## AlZnLa3S7 in P6_3, #173, p-type transport
HSE06 + spin-orbit coupling results
thermoelectric power at 300 K and a carrier density of 1e+18 cm⁻³: 542 uV/K
thermoelectric power at 300 K and a carrier density of 1e+19 cm⁻³: 347 uV/K
thermoelectric power at 300 K and a carrier density of 1e+20 cm⁻³: 169 uV/K
thermoelectric power at 300 K and a carrier density of 1e+21 cm⁻³: 58 uV/K

## IrRuW2 in Pmma, #51
r2SCAN results
Bader partial charge averaged over W sites: 0.76 e
Bader partial charge averaged over Ru sites: -0.52 e
Bader partial charge averaged over Ir sites: -1.01 e

## NiSeO2 in P1
HSE06 results
theoretical band gap E_g: 2.17 eV

## Al2CS in I-42d, #122, carbon antisite on the aluminum site, under the most favorable growth conditions for the defect
r²SCAN with HSE06 band edges results
remark: further charges may be stable
defect formation energy of the +1 charge state for E_F at the valence band edge: 1.75 eV
defect formation energy of the -1 charge state for E_F at the valence band edge: 6.82 eV

## Sm6Co2Ga in Immm
PBEsol+DMFT at 600 K with a fixed double counting results
remark: 4f levels left out
proportion of states on the magnetic ions at the poorer edge of the DMFT band gap, defined as 0 if the gap is absent or set by a broad band: 0.00 %

## interface between Tm and InGaP2(110)
r²SCAN with HSE06 band edges results
remark: this method failed a lab check: a barrier's change between two contacts on one III–V crystal; this method failed a lab check: a barrier's change between two nitrides or other such compounds on Si or Ge; 4f levels left out
Schottky barrier Φ_n: 0.70 eV
Schottky barrier Φ_p: 1.04 eV

## BaGe3TeSe3 in Cm, #8
PBEsol results
conduction-band effective mass: 0.28 m_0

## Cd4Te3Se in P-43m, Li on Cd's site
r²SCAN+rVV10 with HSE06 band edges results
(0/-) CTL above the VBM: 0.08 eV
(0/-) CTL below the CBM: 1.36 eV

## PbSnIn7 in P312, #149
LDA results
theoretical band gap E_g: 0.00 eV

## Ta(110)/Zr-terminated orthorhombic perovskite-structured CaZrO3(010)
r²SCAN+rVV10 results
interfacial spacing d: 2.08 Å

## Rb2CsTeF in P4/mmm, #123
PBEsol+D3 results
theoretical band gap E_g: 2.07 eV

## CrHfB2 in Amm2, #38
r2SCAN results
solar absorptivity of the opaque material: 43 %
luminous transmittance of a 10 nm thick film: 22 %
width of the photon-energy range with hyperbolic dispersion: 0.00 eV
average interband ε₂ between 800 and 2500 nm: 48

## Li2Ti3O7 in P21/m, In substituting for Ti (site 3 of 3), 1 in 12
DD-r²SCANH results
remark: doubtful
theoretical maximum gap around the Fermi energy: 3.165 eV

## CrBa2O4 in P2_1/c, #14, (010) slab, terminated by half a plane of Ba2O2 over Ba, pattern: 2 of 2 that end so
r²SCAN+U results
mean of the two principal surface stresses (tension positive): 0.6 N/m

## Li5TcO5 in C2/m
r2SCAN results
electron density-of-states effective mass: 2.5 m_0
300 K effective density of conduction-band states N_C: 1e+20 cm⁻³
CB1–CB2 separation within the CBM spin channel: 0.80 eV
effective mass of a hole (m*_h): 4.7 m_0
m_dh*: 9.9 m_0
valence band effective density of states N_v at 300 K: 7.9e+20 cm⁻³

## MgSnSb2 in I-42d, at 300 K
r²SCAN+rVV10 results
ω at 50% κ_ph accumulation: 26 cm^-1
ω at 90% κ_ph accumulation: 56 cm^-1